Computed values

In₂Ti₄CO [No. 164] / r2SCAN+rVV10 (remark: the magnetic order is undecided) / magnetic moment 0.00 μB per formula unit
Zn₄MgO₅ [No. 36] / DFT-r2SCAN / magnetic moment 0.00 μB per formula unit
Ag₅NiTi₄ [No. 123] / DFT-r2SCAN (remark: the magnetic order is undecided) / magnetic moment 0.00 μB per formula unit
Bi₂SrLiBr [No. 139] / r2SCAN+rVV10 / magnetic moment 0.00 μB per formula unit
AuGeP [No. 160] / optB86b-vdW / magnetic moment 0.00 μB per formula unit
Ni₃PtCo₃Fe [No. 99] / BLYP (remark: another spin order may be lower) / magnetic moment 10.07 μB per formula unit
Pd₂Pt₂Fe₇Mn₃ [No. 99] / DFT-PBEsol (remark: not the ground state; doubtful: the cells may be in different spin or electronic states, so their differences needn't come from the stated change) / magnetic moment 24.10 μB per formula unit
MnOF [No. 62] / rev-vdW-DF2 (remark: other calculations of this phase find no net moment) / magnetic moment 4.00 μB per formula unit
TiPtYTe₅ [No. 59] / r2SCAN+rVV10 / magnetic moment 0.00 μB per formula unit
AlPS₄ [No. 82] / HSE06+D3 / magnetic moment 0.00 μB per formula unit
Fe₂MgO₃ [No. 71] / DFT-HSE06 (remark: another spin order may be lower) / magnetic moment 8.00 μB per formula unit
MgZnBeO3 [P21] / DFT-r2SCAN / magnetic moment 0.00 μB per formula unit
Mg₆GeO₈ [No. 225] / DFT-r2SCAN / magnetic moment 0.00 μB per formula unit
ZrCu₂O₅ [No. 2] / DFT-r2SCAN / magnetic moment 0.00 μB per formula unit
InMg₂B₃ [No. 166] / DFT-r2SCAN / magnetic moment 0.00 μB per formula unit
K2NaUI6 [Fm-3m] / PBEsol+U (remark: another spin order may be lower) / magnetic moment 3.0 μB per formula unit
V2Si2O7 [Fd-3m] / r2SCAN+rVV10 (remark: the magnetic order is undecided) / magnetic moment 4.00 μB per formula unit
La4Ac2B2N7 [C2/m] / r2SCAN+rVV10 / magnetic moment 0.00 μB per formula unit
Mn₄Sc₄Si₃Ge [No. 6] / BEEF-vdW (remark: another spin order may be lower) / magnetic moment 9.41 μB per formula unit
CdHgSrF₆ [No. 156] / DFT-r2SCAN / magnetic moment 0.00 μB per formula unit
Ni₄PtCo [No. 10] / DFT-PBEsol (remark: doubtful: it relaxed to a cell whose proportions differ from the given one's by over 8%; another spin order may be lower) / magnetic moment 4.80 μB per formula unit
eta-phase (Ni₂Nb₃Si) / DFT-r2SCAN / magnetic moment 0.00 μB per formula unit
Mo2Mn4Zn3Ga2Al2B2 [Cmmm] / DFT-r2SCAN (remark: the magnetic order is undecided) / magnetic moment 0.00 μB per formula unit
NiMnP [No. 189] / DFT-PBE (remark: other calculations of this phase find no net moment) / magnetic moment 2.18 μB per formula unit
VUB₄ [No. 65] / DFT-PBE / magnetic moment 0.69 μB per formula unit
Co₂Fe [No. 65] / DFT-PBEsol (remark: not the ground state) / magnetic moment 1.89 μB per formula unit
GeNbSbO5 [Cmcm] / r2SCAN+rVV10 / magnetic moment 0.00 μB per formula unit
Bi₂NdLi₃ [No. 164] / DFT-r2SCAN (remark: other calculations of this phase find no net moment) / magnetic moment 3.34 μB per formula unit
Sr2Ga2O5 [Pbca] / r2SCAN+rVV10 / magnetic moment 0.00 μB per formula unit
MnMgY₂O₆ [No. 14] / DFT-PBE / magnetic moment 0.00 μB per formula unit
Tl₂CaAs₂ [No. 166] / r2SCAN+rVV10 / magnetic moment 0.00 μB per formula unit
MnP2O6 [P-31m] / DFT-PBE (remark: another spin order may be lower) / magnetic moment 5.00 μB per formula unit